First-principles data

compound & symmetry & case & method & remark & surface energy [J/m2] \\
\hline
CaPtPdGa2(100) & P4/nmm & t_film = 8.2 Å & LDA & doubtful: it includes the strain energy of another functional's geometry & 1.26 \\
Ca4LaBiTa2O12(001) & P21 & - & r²SCAN & - & 0.77 \\